{"compound": "Ba2NiWO6 (barium nickel tungstate)", "space_group": "Fm-3m, No. 225", "method": "Boltzmann equation in r²SCAN+U", "remark": "without scattering by spins", "κL,max/κL,min at room temperature from the r²SCAN+U phonon BTE": 1.00, "lattice thermal conductivity along the least conductive direction at room temperature (BTE, r2SCAN+U) [W/(m K)]": 6.21, "r2SCAN+U BTE lattice thermal conductivity κ_lat at room temperature, averaged over x, y and z [W/(m K)]": 6.21, "r2SCAN+U direction-averaged lattice thermal conductivity κL for 20 nm grains at room temperature [W/(m K)]": 2.95}
{"compound": "NiMg3O4", "space_group": "Pm-3m, No. 221", "method": "Boltzmann equation in r²SCAN+U", "remark": "without scattering by spins", "κL,max/κL,min at room temperature from the r²SCAN+U phonon BTE": 1.00}
{"compound": "FeNi2F6", "space_group": "P2_1/c, No. 14", "method": "Boltzmann equation in r²SCAN+U", "remark": "without scattering by spins", "κL,max/κL,min at room temperature from the r²SCAN+U phonon BTE": 1.48, "lattice thermal conductivity along the least conductive direction at room temperature (BTE, r2SCAN+U) [W/(m K)]": 8.98, "average lattice thermal conductivity at room temperature (r2SCAN+U) [W/(m K)]": 10.5}
{"compound": "Ti3V2O9", "space_group": "C2/c", "method": "Boltzmann equation in r²SCAN+U", "remark": "without scattering by spins", "κL,max/κL,min at room temperature from the r²SCAN+U phonon BTE": 1.09, "lattice thermal conductivity along the least conductive direction at room temperature (BTE, r2SCAN+U) [W/(m K)]": 6.36, "r2SCAN+U BTE lattice thermal conductivity κ_lat at room temperature, averaged over x, y and z [W/(m K)]": 6.57}